Task: estimate the PBE result for cubic ThPt₃ (Pm3̄m, cubic).
Answer: conventional cell volume (4 atoms) 76.08 Å³ and volume per atom 19.02 Å³

Q: What does MACE-MPA-0 (machine-learned potential) give for orthorhombic AuBiSn₂O₆ (Pmm2, orthorhombic)?
A: The conventional cell volume (Z = 1) is 145.6 Å³.

Q: What does PBEsol give for tetragonal In₄BiS₃ (I4/mmm, tetragonal)?
A: The conventional cell volume is 383.4 Å³ and the number of atoms in the cell is 16.

Q: What does PBEsol give for tetragonal Cu₂NiAl₃ (P4/mmm, tetragonal)?
A: The conventional cell volume (Z = 1) is 74.80 Å³.

Q: What does r2SCAN give for hexagonal NaPtP (P6̄m2, hexagonal)?
A: The conventional cell volume is 59.94 Å³ and the number of atoms in the cell is 3.

Q: What does EAM (force field) give for tetragonal Ta₂Pt (I4/mcm, tetragonal)?
A: The conventional cell volume is 213.6 Å³, the number of formula units Z is 4 and the volume per atom is 17.80 Å³.

Q: What does r2SCAN give for Fe3CoB3 (C2/m)?
A: The conventional cell volume is 237.4 Å³, the number of atoms in the cell is 28 and the volume per atom is 8.480 Å³.

Task: estimate the PBE+D3(BJ) result for trigonal LiMo₃S₆ (P3̄m1, trigonal).
Answer: conventional cell volume (10 atoms) 158.7 Å³

Task: estimate the r2SCAN result for hexagonal Ti₆PtGe₂ (P6̄2m, hexagonal).
Answer: conventional cell volume 147.7 Å³ and number of atoms in the cell 9

Task: estimate the r2SCAN result for monoclinic Mo₂As₃ (C2/m, monoclinic).
Answer: conventional cell volume 348.6 Å³, number of formula units Z 4 and volume per atom 17.43 Å³

Task: estimate the LDA result for orthorhombic IrSi.
Answer: conventional cell volume (Z = 4) 110.4 Å³ and volume per atom 13.80 Å³

Task: estimate the r2SCAN+U result for orthorhombic Ba₃SrCo₄O₁₂ (Pmm2, orthorhombic).
Answer: conventional cell volume 258.6 Å³, number of atoms in the cell 20 and volume per atom 12.93 Å³

Q: What does r2SCAN give for triclinic CrPuO₄(OH)₂ (P1̄, triclinic)?
A: The conventional cell volume is 103.2 Å³ and the number of atoms in the cell is 10.

Q: What does r2SCAN+D3(BJ) give for monoclinic In₃GaSe₂S₂ (Cm, monoclinic)?
A: The conventional cell volume is 395.3 Å³ and the number of formula units Z is 2.

Q: What does r2SCAN+rVV10 give for C10H11ClCuN4O (P-1)?
A: The conventional cell volume (Z = 2) is 555.0 Å³ and the volume per atom is 9.910 Å³.

Task: estimate the r2SCAN result for orthorhombic CuAl₂SCl₅ (Pmna, orthorhombic).
Answer: conventional cell volume 994.7 Å³ and number of formula units Z 4